MACE-MPA-0 (machine-learned potential) gives Cu3AgO4 in #3 a unit cell volume of 192.5 Å³ and a number of atoms in the cell of 16.
GGA-PBEsol gives Sr2CaRuO6 in #87 a unit-cell volume of 266.3 Å³, a number of formula units Z of 2 and a volume per atom of 13.32 Å³.
GGA-PBEsol gives Ca3La6B2CSn3 in #12 a cell volume of 813.8 Å³ and a number of atoms in the cell of 30.
GGA-PBEsol gives BaSrCaTcO6 in #82 a unit-cell volume of 276.5 Å³, a number of formula units Z of 2 and a volume per atom of 13.82 Å³.
r²SCAN predicts that wurtzite ZnSe in P63mc has a cell volume V of 90.56 Å³, a number of atoms in the cell of 4 and a volume per atom of 22.64 Å³.
r²SCAN gives Nd2NiB10 in Pbam a unit cell volume (26 atoms) of 264.2 Å³ and a volume per atom of 10.16 Å³.
r²SCAN predicts that Mn2Co4GaSn in P4/mmm has a unit cell volume of 98.64 Å³, a number of atoms in the cell of 8 and a volume per atom of 12.33 Å³.
r²SCAN gives Y2Ru3Pd in #166 a conventional cell volume (hexagonal axes) of 321.5 Å³ and a number of atoms in the cell of 18.